Simulation summary

When SrEuPd$_4$Sn$_4$ (P4mm) is calculated with SevenNet-l3i5 (machine-learned potential), the cell volume (Z = 1) is 236.9 Å³.
We ran PET-OMAD-S (machine-learned potential) on Zr$_4$BTe$_4$ (C2/m) and found that its cell volume is 419.7 Å³, its number of formula units Z is 2 and its volume per atom is 23.32 Å³.
When Zr$_2$TiN$_4$ (Pnma) is calculated with r²SCAN, the unit cell volume is 377.4 Å³ and the number of atoms in the cell is 28.
When CeS (Fm-3m) is calculated with r2SCANh, the volume of the unit cell (8 atoms) is 195.9 Å³.
We ran PET-OMat-S (machine-learned potential) on Ga$_{10}$PN$_5$As$_4$ (Pm) and found that its unit cell volume (20 atoms) is 340.2 Å³.
We ran r²SCAN on SrCuAl3 (I4mm) and found that its unit-cell volume (Z = 2) is 202.3 Å³ and its volume per atom is 20.23 Å³.
When ScZrCS (P$\bar{3}$m1) is calculated with r²SCAN, the unit cell volume (8 atoms) is 123.6 Å³.
We ran rigid-ion Morse (force field) on Ba$_2$SrZr$_3$O$_9$ (Pmm2) (remark: doubtful) and found that its conventional cell volume (Z = 1) is 219.7 Å³.
We ran LDA on KRbReBr$_6$ (F$\bar{4}$3m) (remark: not the ground state) and found that its cell volume V is 1027 Å³, its number of formula units Z is 4 and its volume per atom is 28.53 Å³.
We ran r2SCAN+U on BaCo$_2$RuO$_5$ (Cm) and found that its cell volume (72 atoms) is 938.9 Å³.
When Tl$_2$MgFCl$_3$ (Immm) is calculated with CHGNet 0.3.0 (machine-learned potential), the cell volume V (14 atoms) is 358.7 Å³.
We ran PET-OMat-S (machine-learned potential) on Ni$_2$PtFe (P4/mmm) and found that its volume of the conventional unit cell (4 atoms) is 49.63 Å³.
We ran r2SCAN+rVV10 on NiZnGa$_4$ (I4/mcm) and found that its volume of the conventional unit cell is 361.2 Å³, its number of atoms in the cell is 24 and its volume per atom is 15.05 Å³.
When MgZn4Se2Te3 (I-4m2) is calculated with PBEsol, the unit cell volume is 528.5 Å³ and the number of formula units Z is 2.
We ran r²SCAN on zinc blende SnGe and found that its cell volume is 230.2 Å³ and its number of formula units Z is 4.
When Ta$_3$PdAu$_2$ (P4/mmm) is calculated with r²SCAN, the unit cell volume is 101.2 Å³ and the number of formula units Z is 1.
When Au$_4$Sn (C2/m) is calculated with r²SCAN, the conventional cell volume is 186.9 Å³ and the number of atoms in the cell is 10.
We ran PBE on LaRu2Al2B (P4/mmm) and found that its unit cell volume (Z = 1) is 101.4 Å³ and its volume per atom is 16.90 Å³.
We ran MACE-MPA-0 (machine-learned potential) on Ca$_3$Zn$_2$Ga (P$\bar{3}$m1) and found that its cell volume (12 atoms) is 299.3 Å³.
When VW$_3$O$_8$ (Immm) is calculated with r²SCAN, the unit-cell volume is 264.1 Å³ and the number of atoms in the cell is 24.
We ran r²SCAN on LaAlCl$_6$ (Fm$\bar{3}$m) and found that its cell volume V (Z = 4) is 1061 Å³.
We ran r²SCAN on CsI$_2$ (C2/m) and found that its volume of the unit cell is 668.8 Å³ and its number of atoms in the cell is 12.
When Sn3Se2Te (P-3m1) is calculated with PBE, the conventional cell volume is 176.7 Å³ and the number of atoms in the cell is 6.
When Ti$_2$MoN$_4$ (Cm) is calculated with r²SCAN, the volume of the conventional unit cell (126 atoms) is 1271 Å³.
When δ-AuSn is calculated with r²SCAN, the cell volume (4 atoms) is 92.00 Å³ and the volume per atom is 23.00 Å³.
We ran MS-B86bl on V$_3$PdCu (I4mm) and found that its volume of the unit cell is 132.2 Å³, its number of formula units Z is 2 and its volume per atom is 13.22 Å³.
When CsHg$_2$InSe$_4$ (I222) is calculated with PET-MAD-S 1.6+D3(BJ) (machine-learned potential), the conventional cell volume is 535.5 Å³ and the number of atoms in the cell is 16.
When ordered Ga$_{0.5}$Al$_{0.5}$As (Cm) is calculated with r²SCAN, the volume of the conventional unit cell is 365.2 Å³ and the number of atoms in the cell is 16.
We ran PBEsol on Nb4VC5 (R-3m) and found that its cell volume (hexagonal axes) is 317.2 Å³ and its number of formula units Z is 3.
We ran r²SCAN on NiCu (Pm$\bar{3}$m) and found that its volume of the unit cell is 21.89 Å³, its number of formula units Z is 1 and its volume per atom is 10.94 Å³.
We ran r²SCAN on ScAgNiSn (F-43m) and found that its unit-cell volume (Z = 4) is 274.2 Å³ and its volume per atom is 17.14 Å³.
We ran PBE on europium(II) iodide (EuI$_2$) (P2$_1$/c) and found that its unit cell volume (Z = 4) is 514.3 Å³.